DFT results

| crystal | symmetry | theory | result |
|---|---|---|---|
| Fr2VAs2 | Ibam | r2SCAN+SOC | magnetocrystalline anisotropy energy per unit volume 0.28 MJ/m³; magnetocrystalline anisotropy energy 0.32 meV per magnetic atom |
| Ga2MnPt2 | Pmmn | r2SCAN+SOC | magnetocrystalline anisotropy energy per unit volume 3.22 MJ/m³; magnetocrystalline anisotropy energy 1.6 meV per magnetic atom; anisotropy field Ba 13 T; magnetic hardness parameter κ 3.27; theoretical (BH)_max 75 kJ/m³; spin magnetisation 0.62 T |
| Co2HfIr | P4/mmm | r2SCAN+SOC | magnetocrystalline anisotropy energy per unit volume 4.07 MJ/m³; magnetocrystalline anisotropy energy 0.71 meV per magnetic atom |
| Br7Cs3Mn | P4/mbm | r2SCAN+SOC | magnetocrystalline anisotropy energy per unit volume -0.059 MJ/m³; magnetocrystalline anisotropy energy -0.14 meV per magnetic atom; spin magnetisation 0.09 T |
| MnZrF6 | R-3 | r2SCAN+SOC | magnetocrystalline anisotropy energy per unit volume -0.072 MJ/m³; magnetocrystalline anisotropy energy -0.059 meV per magnetic atom |
| S2Se4V3 | P-6m2 | r2SCAN+SOC | magnetocrystalline anisotropy energy per unit volume -0.83 MJ/m³; magnetocrystalline anisotropy energy -0.31 meV per magnetic atom |
| Pd4Au | Immm | r2SCAN+SOC | magnetocrystalline anisotropy energy per unit volume 0.23 MJ/m³; magnetocrystalline anisotropy energy 0.028 meV per magnetic atom; spin magnetisation 0.16 T |
| MoFe2 Laves phase | P63/mmc | r2SCAN+SOC | magnetocrystalline anisotropy energy per unit volume -0.36 MJ/m³; magnetocrystalline anisotropy energy -0.044 meV per magnetic atom; spin magnetisation 1.60 T |
| NiPt2Sc | P4/mmm | r2SCAN+SOC | magnetocrystalline anisotropy energy per unit volume -0.18 MJ/m³; magnetocrystalline anisotropy energy -0.068 meV per magnetic atom; spin magnetisation 0.12 T |
| C2MnY | P6_3/mmc | r2SCAN+SOC | magnetocrystalline anisotropy energy per unit volume -0.97 MJ/m³; magnetocrystalline anisotropy energy -0.30 meV per magnetic atom |
| AgZnFeF6 | P-31c | r2SCAN+SOC | magnetocrystalline anisotropy energy per unit volume 0.017 MJ/m³; magnetocrystalline anisotropy energy 0.013 meV per magnetic atom |
| Co4CuLa | P-6m2 | r2SCAN+SOC | magnetocrystalline anisotropy energy per unit volume 1.67 MJ/m³; magnetocrystalline anisotropy energy 0.23 meV per magnetic atom; anisotropy field Ba 5.4 T; magnetic hardness parameter κ 1.86; theoretical (BH)_max 120 kJ/m³; spin magnetisation 0.78 T |
| SrMn2Sb2 | P-3m1 | r2SCAN+SOC | magnetocrystalline anisotropy energy per unit volume -0.95 MJ/m³; magnetocrystalline anisotropy energy -0.41 meV per magnetic atom |
| Fe2AlGe | P4/mmm | r2SCAN+SOC | magnetocrystalline anisotropy energy per unit volume 2.46 MJ/m³; magnetocrystalline anisotropy energy 0.38 meV per magnetic atom |
| AuMo2V3 | P4/mmm | r2SCAN+SOC | magnetocrystalline anisotropy energy per unit volume -2.51 MJ/m³; magnetocrystalline anisotropy energy -0.70 meV per magnetic atom |
| FePSe | Pmn2_1 | r2SCAN+SOC | magnetocrystalline anisotropy energy per unit volume 0.14 MJ/m³; magnetocrystalline anisotropy energy 0.039 meV per magnetic atom |